{"formula": "ZrCu3Zn", "sg": "P21/m, monoclinic", "xc": "r²SCAN", "interband ε2 (3 eV)": 12, "interband ε2 (5 eV)": 8.7}
{"formula": "Cu2ZnSiSe4", "sg": "I-42m, tetragonal", "case": "free holes", "xc": "r²SCAN + SOC", "remark": "The undoped crystal's own electrons and holes change the coefficient by 10 μV/K or more up to 10¹⁸ per cm³ at 900 K, and the second set's often at heavier doping and lower temperature too. Those values hang on the gap, and on giving electrons and holes the same relaxation time. r2SCAN usually makes a gap too narrow. HSE06 gives these bands a gap of 1.50 eV", "Seebeck coefficient at 300 K (doping 1e+18 per cm³) [μV/K]": 511, "Seebeck coefficient at 300 K (doping 1e+19 per cm³) [μV/K]": 321, "Seebeck coefficient at 300 K (doping 1e+20 per cm³) [μV/K]": 160, "Seebeck coefficient at 300 K (doping 1e+21 per cm³) [μV/K]": 71}